Simulation summary

Compound & Space group & Functional & Area of the smallest cell lattice-matched to 4H-SiC(0001) to within 2% [Å²] \\
\hline
Ba$_4$F$_{17}$Y$_3$ & P1 & r2SCAN & 107 \\